CdMg₂S₂Se (space group Cmc2₁) / r2SCAN+rVV10 / square root of the a-axis mean-square displacement of Mg at 298 K 0.119 angstrom / root mean square displacement (RMSD) of Mg along the crystallographic b axis at 298 K 0.116 angstrom / u_rms,∥c(Mg, 298 K) 0.124 angstrom / square root of the a-axis mean-square displacement of Cd at 298 K 0.125 angstrom / root mean square displacement (RMSD) of Cd along the crystallographic b axis at 298 K 0.132 angstrom / u_rms,∥c(Cd, 298 K) 0.141 angstrom
AsPSiZn (space group Cc) / r2SCAN + SOC / S (undoped, 900 K) -98 μV/K
AgPd₃Sr₄ (space group Pmm2) / r²SCAN / imaginary part of the interband dielectric function at 0.5 eV 11 / imaginary part of the interband dielectric function at 0.75 eV 20 / imaginary part of the interband dielectric function at 1 eV 23 / imaginary part of the interband dielectric function at 1.25 eV 19 / imaginary part of the interband dielectric function at 1.5 eV 15 / imaginary part of the interband dielectric function at 2 eV 13
WSSe (space group P3m1), P3m1 order with 13% unlike pairs / GAM (remark: doubtful: it includes the strain energy of another functional's geometry) / E_form -0.23 eV per atom